Calculations on RaSrPdO2F2 (space group I4mm) with HSE06 yield a theoretical bandgap of 0.76 eV. Calculations on CsO₄Cl (space group P4₂/nmc, tetragonal) with PBE0@PBE yield a theoretical bandgap of 8.46 eV. Calculations on MgICl (space group C2/m) with r2SCAN+rVV10 shifted to the HSE06 gap yield a long-wavelength limit of the optical refractive index n∞ of 1.91, an electronic contribution to the dielectric constant of 3.64, a RI at 589 nm of 1.95, a Δn(λ → ∞) of 0.035, a birefringence value (Δn) at λ = 589 nm of 0.041 and an Abbe's number of 30. Calculations on DyPtAl (space group Pnma, orthorhombic) with r²SCAN yield a (ρλ)_max (worst transport axis) of 26.0 ×10⁻¹⁶ Ω m². Calculations on ErPt₂ (space group Fd-3m, cubic) with r²SCAN yield an incompressibility of 185 GPa. With r²SCAN, we obtain for AlAsO4 (space group P3121) a 11 component of the elastic stiffness tensor in Voigt notation of 57.9 GPa, a 12 component of the elastic stiffness tensor in Voigt notation of 17.5 GPa, a 13 component of the elastic stiffness tensor in Voigt notation of 18.7 GPa, a 33 component of the elastic stiffness tensor in Voigt notation of 92.8 GPa, a 44 component of the elastic stiffness tensor in Voigt notation of 35.8 GPa and a 14 component of the elastic stiffness tensor in Voigt notation of 5.4 GPa. Calculations on PtAg3 (space group P63/mmc) (started as Cmcm) with SOGGA yield a DOS within ~0.2 eV of EF of 0.297 states/eV per atom, a G_Hill of 34.10 GPa, an aggregate Young's modulus Y (VRH) of 94.37 GPa, a relative energy vs. the I4/mmm polymorph of 183.8 meV per atom, a VRH Poisson's ratio of 0.384 and a polycrystalline longitudinal elastic wave velocity vl of 3.832 km s⁻¹. Calculations on Li₆Ho(BO₃)₃ (space group P2₁/c, monoclinic) with HSE06 (remark: 4f levels left out) yield a theoretical minimum direct band gap of 6.59 eV. Calculations on fluorite neptunium dioxide with r2SCAN and HSE06 yield an electronic contribution to the dielectric constant of 5.10, an ε_ionic of 14.3, a RI of 2.26, a Δn of 0.000, a below-gap reflectance of 0.149 and an electronic polarizability of 5.52 Å³ per formula unit. With SevenNet-l3i5 (machine-learned potential), we obtain for Heusler TiCo2Al (space group Fm-3m) a minimum optical phonon frequency ω_min at the Γ point (imaginary modes negative) of 153.4 cm^-1. With r2SCAN+rVV10, we obtain for C8H12FeKN8 (space group C2/c) an electron occupation of the 2p subshell per nitrogen atom of 3.7, an occupied N 2p band centre relative to the VBM of -3.81 eV, an electron occupation of the 1s subshell per hydrogen atom of 0.5 and an occupied H 1s band centre relative to the VBM of -5.95 eV. With r²SCAN, we obtain for BaAl₄O₇ (space group Pmn2₁, orthorhombic) (at 300 K) an a-axis lattice thermal conductivity of a single 100 nm grain of 1.4 W m⁻¹ K⁻¹, a lattice thermal conductivity along the b axis within a single 100 nm grain of 2.7 W m⁻¹ K⁻¹ and a lattice thermal conductivity along the c axis within a single 100 nm grain of 3.0 W m⁻¹ K⁻¹. With r²SCAN, we obtain for CoNi2Ir (space group P2/m) a volume dependence of the magnetic moment, ∂ln m/∂ln V of 1.03 and an inverse volume compressibility of 244 GPa. Calculations on Sr₄PbTe₃Se₂ (space group Cm, monoclinic) with r²SCAN yield a harmonic mean of the directional hole effective masses of 0.293 m₀, a frequency of the highest optical mode at Γ in the computed cell of 147.9 cm^-1 and a ΔH_mix relative to Sr₄PbSe₅ (I4/m) and Sr₄PbTe₅ (I4/m) of 19.39 meV per atom. Calculations on YScW4 (space group F-43m) with r²SCAN yield a C_abs/V of a small sphere in water (400–700 nm) of 12 μm²/μm³ and a C_abs/V of a small sphere in water (700–1350 nm) of 5.4 μm²/μm³. With r²SCAN, we obtain for Zr₂Ta₃Fe (space group P6₃/mmc, hexagonal) an ε2^inter(3 eV) of 17 and an ε2^inter(5 eV) of 11. Calculations on Ti₃TeSe (space group Cmcm, orthorhombic) with HSE12 yield a theoretical bandgap of 0.00 eV. Calculations on SnTaS₂ (space group P6₃/mmc, hexagonal) with r²SCAN yield a shear modulus of 34 GPa and a modulus of elasticity of 89 GPa. Calculations on CrPd₄Cu (space group P4/mmm, tetragonal) with r²SCAN yield a Cr-3d N(EF) per eV per Cr atom of 0.68, a Pd-4d N(EF) per eV per Pd atom of 0.54 and a Cu-3d N(EF) per eV per Cu atom of 0.19. With r²SCAN, we obtain for Ba₃Rh₃In₂ (space group Pnma, orthorhombic) a Fermi-level density of states of 0.67 per eV per atom. Calculations on VS (space group Cmcm) with r²SCAN yield an orientation-averaged linear expansion coefficient α(300 K) of 10.1 ppm/K, a mean coefficient of linear thermal expansion from 300 to 1000 K of 11.1 ppm/K, a fully quasi-harmonic thermal expansion coefficient at 300 K of 10.5 ppm/K, an average Gruneisen parameter at 300 K of 1.22, an isochoric temperature derivative of pressure at 300 K of 2.8 MPa/K and a relative volume increase due to zero-point motion of 0.65 % of volume. With r2SCAN+rVV10, we obtain for C₉H₁₁ClCu₂O₁₀ (space group Cmcm, orthorhombic) a NV (300 K) of 8e+20 per cm³ and a ΔE to next VB (same spin) of 0.00 eV. With r²SCAN, we obtain for Mn₃Au₅ (space group P4/mmm, tetragonal) a Mn-projected spin moment magnitude from a calculation with spin-orbit coupling of 4.17 μ_B. With r2SCAN+U, we obtain for Ni2Rh2O5 (space group Pba2) a maximum atomic magnetic moment μ_max of 1.67 μ_B, a μ_0M_s of 0.00 T and an energy advantage of parallel spin alignment over the best alternative arrangement of -23 meV per magnetic atom. With r2SCAN+U, we obtain for WMoO4 (space group Cmmm) a D_calc of 8.08 g/cm3 and an E_compound − E_competing phases of -52 meV per atom. Calculations on TiNbO₄ (space group Cm, monoclinic) with r2SCAN+U yield a Curie–Weiss temperature of -22 K. Calculations on UGa2 (space group P6/mmm) with r²SCAN yield a Fermi-level DOS including spin-orbit effects of 0.69 per eV per atom. Calculations on K₃CeSb₂O₆ (space group P-3m1, trigonal) with HSE06 yield a maximum magnitude of the atomic-sphere moment μ(Ce) of 0.94 μ_B. Calculations on SrAu₂F₈ (space group I422, tetragonal) with r²SCAN yield a maximum longitudinal piezoelectric coefficient e33* of 0.00 C/m², a maximum longitudinal piezoelectric strain coefficient of 0.0 pC/N, a highest piezoelectric d constant for shear deformation of 0.9 pC/N, a hydrostatic d coefficient magnitude of 0.0 pC/N, a piezoelectric voltage constant g33 maximized over crystal orientation of 0.0 mV m/N and a highest thickness coupling coefficient k_t² of 0.0 %. Calculations on La10Sn3Bi3 (space group P-62m) with r²SCAN yield a volume dependence of the magnetic moment, ∂ln m/∂ln V of 0.90 and an inverse volume compressibility of 49.1 GPa. Calculations on sillenite-type Bi₁₂VO₂₀ with r2SCAN+U yield a principal EFG component Vzz at the Bi site of -57.7 ×10²¹ V/m², an EFG asymmetry (Bi) of 0.28, an abs(CQ) for Bi of 589 MHz, a max. NQR freq. (Bi) of 97.5 MHz and a principal EFG component Vzz at the V site of 0.00 ×10²¹ V/m². Calculations on C₆H₆O₆U (space group Pnnm, orthorhombic) with r2SCAN+rVV10 shifted to the HSE06 gap yield a long-wavelength limit of the optical refractive index n∞ of 1.74, an electronic contribution to the dielectric constant of 3.04, a RI at 589 nm of 1.78, a Δn(λ → ∞) of 0.154, a birefringence value (Δn) at λ = 589 nm of 0.188 and an Abbe's number of 26.